Calculated properties

[HSE06] CuAl2SiBS7 (space group P31, no. 144): computed bandgap energy = 2.65 eV
[r2SCAN+U] FeGa2(PO4)3 (space group C2, no. 5): magnetic moment per atom = 0.00 Bohr magnetons per atom
[r2SCAN] CaZn3O4 (space group R3m, no. 160): density = 4.771 g cm⁻³, mean nearest-neighbour (NN) spacing = 1.988 Å, unit-cell edge length a = 3.324 Å, unit-cell parameter c = 32.77 Å, average distance from the Ca site to its 4 nearest neighbors = 2.167 Å
[PBEsol] Pt3B (space group P2221, no. 17), neutral vacancy on the Pt sublattice (site 2 of 3), 32 atoms per supercell: density of electronic states g(E) within roughly 0.4 eV on either side of the Fermi level = 0.482 states/eV per atom
[r2SCAN] ScRh6Ga5 (space group Cmmm, no. 65): shear modulus μ = 77.3 GPa, E-modulus = 206 GPa, ν = 0.33, density = 10 g cm⁻³, incompressibility K = 201 GPa, universal anisotropy index A^U = 0.22
[r2SCAN+rVV10] weissbergite (TlSbS2) (space group P-1): mean Bader atomic volume of thallium = 28.3 Å^3, mean Bader atomic volume of antimony = 23.5 Å^3, mean Bader atomic volume of sulfur = 27.6 Å^3
[r2SCAN+rVV10] cubic LaS (100) on tetragonal Cu2WS4 (001), lattice match 2: shortest nearest-neighbour distance across the interface = 2.88 Å, interface dipole = -2.32 eV
[r2SCAN+rVV10] CaN2I2 (space group C2/m): electron band mass = 0.90 m_e
[r2SCAN] Y12Ni5In (space group Immm, no. 71): reflectance at 450 nm = 51 %, reflectance at 550 nm = 53 %, reflectance at 633 nm = 53 %, reflectance at 650 nm = 55 %
[HSE06] CsK2AsO4 (space group I-42m, no. 121): computed lowest direct bandgap = 5.310 eV
[r2SCAN] In3Sn4 (space group I4/mmm, no. 139): unscreened intraband plasma energy = 9.21 eV, minimum principal-axis bare plasma energy ħω_p,min = 8.57 eV, lowest volume plasmon energy Ep = 12.24 eV, negative of the ratio of the real to the imaginary part of the permittivity at 633 nm = 1.7, solar absorptivity of the opaque material = 12 %, visible light transmittance of a 10 nm film = 11 %
[HSE06 with spin–orbit coupling] AuGa5Te8 (space group C2, no. 5): Seebeck coefficient along the maximum-conductivity direction at zero doping and T = 300 K = -321 uV/K, Seebeck coefficient along the maximum-conductivity direction at zero doping and T = 600 K = -264 uV/K, Seebeck coefficient along the maximum-conductivity direction at zero doping and T = 900 K = -210 uV/K, intrinsic Seebeck coefficient along the second most conductive axis at room temperature = -225 uV/K, intrinsic Seebeck coefficient along the second most conductive axis at 600 K = -121 uV/K, intrinsic Seebeck coefficient along the second most conductive axis at 900 K = -91 uV/K